r2SCAN and r2SCAN+rVV10 gives Ba2MgSbAs in #36 (remark: signs depend on the cell's orientation) a Pockels coefficient (r23) of 3.15 pm/V, a Pockels coefficient (r42) of 2.39 pm/V, a Pockels coefficient (r33) of -2.32 pm/V, a Pockels coefficient (r13) of 0.96 pm/V and a Pockels coefficient (r51) of 0.05 pm/V.

r²SCAN predicts that Sc2Te3 (scandium sesquitelluride) in #12 has a density of 5.18 g/cm³, an energy above competing phases of -50 meV/atom and a cohesive energy of 4.41 eV/atom. When Sc2Te3 (hexagonal) is measured, the density is 5.29 g/cm³ (298 K). When Sc2Te3 (phase not stated) is measured, the cohesive energy is 4.38 eV per atom (heats of formation).

LAK predicts that L12 CrNi3 (+1% uniaxial strain along [001]) has a density of states within about 0.2 eV of the Fermi level of 0.982 states/eV per atom, a mean Fermi velocity of 2.296 10⁵ m/s, a spin polarisation near the Fermi level of 51.19 % and a largest spin moment on one atom of 2.770 μB.

r²SCAN predicts that In3GaN4 in Cm has a rms displacement along one axis at 0 K (In) of 0.034 Å, a rms displacement along one axis at 0 K (Ga) of 0.037 Å and a rms displacement along one axis at 0 K (N) of 0.052 Å.

r²SCAN gives Au2InGa2 in P63/mmc a colour CIELAB (L*) of 88, a colour CIELAB (a*) of -2, a colour CIELAB (b*) of -3 and a colour CIELAB (C*) of 3.

r2SCAN+rVV10 predicts that Li2Ca3Cl8 in #64 has an electron density of states mass of 1.8 m_e, an effective density of conduction states at 300 K of 6.1e+19 per cm³, a distance to the next conduction band of 0.00 eV, a hole mass of 3.0 m_e, a hole density of states mass of 7.8 m_e and an effective density of valence states at 300 K of 5.5e+20 per cm³.

r²SCAN predicts that C19H16FeOS in P1 has a r2SCAN gap without the coupling of 2.73 eV.

r2SCAN+rVV10 gives SbKrF7 in #14 an energy above hull of 0.0 meV/atom, a cohesive energy of 2.71 eV/atom, a density of 4.01 g/cm³ and a formation energy with spin-orbit coupling of -1.705 eV/atom.